Simulation summary

* C<sub>8</sub>H<sub>10</sub>BaN<sub>2</sub>O<sub>7</sub> (C2/c): r²SCAN+rVV10 formation enthalpy -0.82 eV atom⁻¹
* AgInTe<sub>2</sub> (R3m): WC (remark: doubtful: it includes the strain energy of another functional's geometry) formation enthalpy -0.15 eV atom⁻¹; vs measured: AgInTe2 (I-42d): formation enthalpy = -123 kJ/mol
* Ca<sub>8</sub>Bi<sub>3</sub>Sb<sub>3</sub> (C2): r²SCAN+rVV10 formation enthalpy -1.11 eV atom⁻¹
* CaPd<sub>2</sub>As<sub>4</sub> (I4/mmm): r2SCAN meta-GGA formation enthalpy -0.42 eV atom⁻¹
* C<sub>6</sub>H<sub>8</sub>O<sub>4</sub> (P-1): r²SCAN+rVV10 formation enthalpy -0.47 eV atom⁻¹
* VW (Pm-3m): r2SCAN meta-GGA formation enthalpy -0.08 eV atom⁻¹
* BaPdInGa (R3m): DFT-LDA (remark: doubtful: it includes the strain energy of another functional's geometry) formation enthalpy -0.54 eV atom⁻¹
* La<sub>2</sub>Co<sub>2</sub>Br (P-6m2): r2SCAN meta-GGA formation enthalpy -0.73 eV atom⁻¹
* GaAlAsSb (Pmc2<sub>1</sub>): PET-OMAD-S (machine-learned potential) formation enthalpy -0.22 eV atom⁻¹
* BaSm<sub>2</sub>Te<sub>4</sub> (Pnma): r²SCAN+rVV10 formation enthalpy -1.85 eV atom⁻¹
* In<sub>2</sub>Al<sub>2</sub>PAs<sub>3</sub> (Cmm2): HSE06 hybrid DFT formation enthalpy -0.50 eV atom⁻¹
* Pd<sub>8</sub>Te (I4/mmm): PET-OMat-S (machine-learned potential) formation enthalpy -0.14 eV atom⁻¹